- Dy4Pd5Bi4 (P-43m): DFT (r2SCAN) (remark: 4f moments left out) magnetic moment 0.00 μB/formula unit
- monoclinic Ta₅Ni₂Ge₃ (P2₁/m, monoclinic): DFT (r2SCAN) magnetic moment 0.00 μB/formula unit
- PbPtSe2 (P-3m1): hybrid DFT (HSE06) magnetic moment 0.00 μB/formula unit
- trigonal Cu₃GaBr₂Cl₄ (P31m, trigonal): r²SCAN+D4 magnetic moment 0.00 μB/formula unit
- triclinic BiCo₂GaO₅ (P1, triclinic): r²SCAN+U+rVV10 magnetic moment 0.75 μB/formula unit
- monoclinic Ni₄Sn₃Si (P2₁/m, monoclinic): DFT (r2SCAN) magnetic moment 0.00 μB/formula unit
- Ba2MgMoO6 (Fm-3m): r²SCAN+rVV10 magnetic moment 0.00 μB/formula unit
- orthorhombic NaNbO₃ (Pmc2₁, orthorhombic): r²SCAN+rVV10 magnetic moment 0.00 μB/formula unit
- tetragonal CrSe (P4/nmm, tetragonal): r²SCAN+rVV10 magnetic moment 0.00 μB/formula unit
- orthorhombic AgCl₂ (Pnnm, orthorhombic): DFT (r2SCAN) magnetic moment 1.00 μB/formula unit
- monoclinic FeBi₂F₈ (C2/m, monoclinic): hybrid DFT (HSE06) (remark: other calculations of this phase find no net moment) magnetic moment 4.00 μB/formula unit
- triclinic LiCa₃TaN₄ (P1̄, triclinic): DFT (PBE) magnetic moment 0.00 μB/formula unit
- Sc2OsIr (Fm-3m): DFT (r2SCAN) magnetic moment 0.00 μB/formula unit
- monoclinic BiAuO₂ (P2₁/m, monoclinic): DFT (r2SCAN) magnetic moment 0.00 μB/formula unit
- cubic LiTiFePt (F4̄3m, cubic): DFT (LDA) magnetic moment 0.06 μB/formula unit
- scheelite-type EuWO₄: RPBE magnetic moment 7.00 μB/formula unit
- tetragonal TlBiTi₂O₆ (P4/mmm, tetragonal): r²SCAN+rVV10 magnetic moment 0.00 μB/formula unit
- ScRh3Ga2 (Cmmm): DFT (r2SCAN) magnetic moment 0.00 μB/formula unit
- monoclinic Ag₂In₂Te₃S (C2, monoclinic): r²SCAN+rVV10 magnetic moment 0.00 μB/formula unit
- L12 Fe₃Ni: DFT (PBE) magnetic moment 8.43 μB/formula unit
- tetragonal K₂MgC₄ (P4₂/nnm, tetragonal): DFT (r2SCAN) magnetic moment 0.00 μB/formula unit
- monoclinic Na₂TiTaO₅F (Pc, monoclinic): DFT (r2SCAN) magnetic moment 0.00 μB/formula unit
- MnAlSi (P4/nmm): DFT (r2SCAN) magnetic moment 0.00 μB/formula unit
- orthorhombic WNiB (Pnma, orthorhombic): DFT (r2SCAN) magnetic moment 0.00 μB/formula unit